Simulation summary

[r²SCAN] rhombohedral PdPt₂Ag (space group R-3m, No. 166): E above hull = 15 meV/atom, E_coh per atom = 4.63 eV/atom, density of states at the Fermi energy = 0.92 per eV per atom, Sommerfeld parameter γ from the bare DOS at E_F = 8.64 mJ/(mol K²), density ρ = 16.12 g/cm3, energy of formation including the spin-orbit interaction = -0.041 eV/atom
[r2SCAN+rVV10] a-SiO₂-Al₂O₃-TiO₂-P₂O₅ (27.8 mol% TiO₂, 22.2 mol% Al₂O₃ and 4.4 mol% P₂O₅, balance SiO₂) (remark: a learned potential made the glass): vibrational entropy at 300 K = 1.78 k_B per atom, zero-point vibrational energy = 94.2 meV/atom
[r2SCAN+U] CaMoF5 (space group C2/c): C_V at 50 K = 35.0 J/(mol K), C_V at 100 K = 80.5 J/(mol K), C_V at 200 K = 128.8 J/(mol K), C_V at 298 K = 149.1 J/(mol K), C_V at 600 K = 167.3 J/(mol K), C_V at 1000 K = 171.5 J/(mol K)
[PBEsol+DMFT] YNi2SiP (space group I4mm): electronic heat capacity coefficient = 5.365 mJ/(mol K²)
[PET-OMAD-S (machine-learned potential)] MgSnN2 (space group I-42d): lowest zone-centre optic mode frequency (negative when imaginary) = 159.4 cm-1, α_V/3 (300 K) = 4.543 10⁻⁶/K, Grüneisen parameter at room temperature = 0.776, heat capacity C_p at room temperature = 74.36 J/(mol K), entropy at 298.15 K = 71.92 J/(mol K)
[r2SCAN+rVV10] tetragonal Ba₂AgAu₄Sb₃ (space group P-4m2, No. 115): E above hull = 34 meV/atom, E_coh per atom = 3.76 eV/atom, density of states at the Fermi energy = 0.27 per eV per atom, Sommerfeld parameter γ from the bare DOS at E_F = 6.4 mJ/(mol K²), density ρ = 9.98 g/cm3, energy of formation including the spin-orbit interaction = -0.634 eV/atom
[r²SCAN] orthorhombic Zr₃Cr₂Ga₆ (space group Pmmn, No. 59): E above hull = 27 meV/atom, E_coh per atom = 4.23 eV/atom, density of states at the Fermi energy = 0.51 per eV per atom, Sommerfeld parameter γ from the bare DOS at E_F = 13.1 mJ/(mol K²), density ρ = 7.02 g/cm3
[GGA-PBEsol] monoclinic CuAg₂Al₃O₆ (space group C2/m, No. 12): direction-averaged optical dielectric constant = 5.861, α_V/3 (300 K) = 7.168 10⁻⁶/K, Grüneisen parameter at room temperature = 1.274, heat capacity C_p at room temperature = 220.2 J/(mol K), entropy at 298.15 K = 208.9 J/(mol K), isotropically averaged refractive index n(λ → ∞) = 2.421
[r²SCAN] Sc2InIrO8 (space group Cmmm): entropy of lattice vibrations at 50 K = 13 J/(mol K), entropy of lattice vibrations at 100 K = 53 J/(mol K), entropy of lattice vibrations at 200 K = 145 J/(mol K), entropy of lattice vibrations at 298 K = 227 J/(mol K), entropy of lattice vibrations at 600 K = 407 J/(mol K), entropy of lattice vibrations at 1000 K = 553 J/(mol K)
[r2SCAN+U] monoclinic LiFeGe₂O₆ (space group C2/c, No. 15): entropy of lattice vibrations at 50 K = 8 J/(mol K), entropy of lattice vibrations at 100 K = 36 J/(mol K), entropy of lattice vibrations at 200 K = 107 J/(mol K), entropy of lattice vibrations at 298 K = 172 J/(mol K), entropy of lattice vibrations at 600 K = 317 J/(mol K), entropy of lattice vibrations at 1000 K = 437 J/(mol K)
[r²SCAN] rhombohedral GaSnO₂ (space group R-3m, No. 166): E above hull = 131 meV/atom, E_coh per atom = 4.47 eV/atom, density of states at the Fermi energy = 0.10 per eV per atom, Sommerfeld parameter γ from the bare DOS at E_F = 0.96 mJ/(mol K²), density ρ = 6.90 g/cm3, energy of formation including the spin-orbit interaction = -1.520 eV/atom
[r2SCAN+rVV10] Cd4TeSeS2 (space group I-42m): entropy of lattice vibrations at 50 K = 65.6 J/(mol K), entropy of lattice vibrations at 100 K = 142.4 J/(mol K), entropy of lattice vibrations at 200 K = 254.4 J/(mol K), entropy of lattice vibrations at 298 K = 328.0 J/(mol K), entropy of lattice vibrations at 600 K = 463.2 J/(mol K), entropy of lattice vibrations at 1000 K = 564.8 J/(mol K)